First-principles data

1. Rb2Li14Hf3O14 (Immm): DFT (r2SCAN) volume of the conventional unit cell (66 atoms) 701.6 Å³